First-principles data

Crystal, Space group, Method, Remark, Result
CuRh, P4/mmm, PBE, -, volume of the unit cell (2 atoms) 26.63 Å³
BiY2LaSe4, "P4/mmm, no. 123", LDA, -, volume of the unit cell 201.6 Å³; number of formula units Z 1
LaAu2Zn2, Fmmm, r2SCAN+D3(BJ)-ATM, -, unit-cell volume (Z = 4) 412.5 Å³
CdRuSrBaO6, "Cm, no. 8", HSE06, -, volume of the unit cell 276.4 Å³; number of formula units Z 2
Sn8Eu3Ca, "P-3m1, no. 164", PBEsol, -, unit cell volume 352.9 Å³; number of formula units Z 1
Ta3Sn, P4/mmm, PBEsol, -, volume of the conventional unit cell 72.70 Å³; number of atoms in the cell 4
MgLi2Br4, "Cmmm, no. 65", SevenNet-0 (machine-learned potential), -, volume of the conventional unit cell 340.5 Å³; number of atoms in the cell 14
niobium oxide diiodide, "C2, no. 5", LDA, doubtful, conventional cell volume (Z = 4) 408.5 Å³; volume per atom 25.53 Å³
Na3LiPo4Se4S4, C222, PBEsol, -, unit-cell volume 783.8 Å³; number of atoms in the cell 32
LaCeOs2As2O2, P4mm, r2SCAN, -, conventional cell volume (8 atoms) 141.8 Å³; volume per atom 17.73 Å³
Cu2Mg2Sr3P4, "P-3m1, no. 164", PBE, -, cell volume V (11 atoms) 242.3 Å³; volume per atom 22.03 Å³
InGa2Sb3, Imm2, PET-MAD-S 1.6 (machine-learned potential), -, volume of the conventional unit cell (Z = 2) 370.2 Å³
GaCuYCa, "F-43m, no. 216", SG4, -, unit cell volume (16 atoms) 347.7 Å³
Sr6FeCoC8, P-1, PBEsol, -, conventional cell volume (16 atoms) 279.3 Å³
CoVNb, "Amm2, no. 38", PBE, -, cell volume V 335.0 Å³; number of atoms in the cell 24
Os3Ca2Li, "R-3m, no. 166", r2SCAN, -, unit cell volume (hexagonal axes) 324.0 Å³; number of atoms in the cell 18
Be3PbO4, "P-62c, no. 190", r2SCAN, -, unit cell volume 165.9 Å³; number of formula units Z 2; volume per atom 10.37 Å³
Ni2Pt4TiZr5, "Pm, no. 6", MACE-MPA-0 (machine-learned potential), -, volume of the unit cell 217.2 Å³; number of atoms in the cell 12; volume per atom 18.10 Å³
Ag7Pt5, "P-3m1, no. 164", vdW-DF3-opt2, -, volume of the unit cell 193.7 Å³; number of atoms in the cell 12
NaSr2Pb2B3N6, Fmmm, PET-OMAD-S (machine-learned potential), -, volume of the unit cell (56 atoms) 842.1 Å³
MoW2O7F2, "C2, no. 5", r2SCAN, -, unit cell volume (Z = 2) 338.2 Å³
SnCsON, "Pbca, no. 61", r2SCAN, -, unit-cell volume 1347 Å³; number of formula units Z 16
Rh6CaSbAs3, "P-6m2, no. 187", PBEsol, -, cell volume V 175.3 Å³; number of atoms in the cell 11
ZnLu2BaO5, "P4/mbm, no. 127", r2SCAN, -, unit-cell volume 236.5 Å³; number of formula units Z 2
cubic gallium nitride, -, PBE, -, conventional cell volume 94.14 Å³; number of formula units Z 4; volume per atom 11.77 Å³
La4PSe3, "I4/mmm, no. 139", HSE06, -, unit cell volume 446.5 Å³; number of formula units Z 2
delta-GaSe, P63mc, HSE06+D3, -, volume of the conventional unit cell (Z = 8) 378.1 Å³
BiHo2Tl3Te6, "C2/m, no. 12", r2SCAN+rVV10, -, cell volume (Z = 2) 819.6 Å³; volume per atom 34.15 Å³
SnPbSeTe, "Pmm2, no. 25", SCAN, -, volume of the conventional unit cell 249.5 Å³; number of formula units Z 2; volume per atom 31.18 Å³
Mo5Zr, "Cmmm, no. 65", r2SCAN+SOC, -, conventional cell volume 197.5 Å³; number of formula units Z 2
tetragonal zirconium oxysulfide, -, PBE, -, unit-cell volume (Z = 2) 83.35 Å³
PdNi4CoB2, "Pmn2_1, no. 31", PBEsol, -, cell volume (Z = 2) 154.2 Å³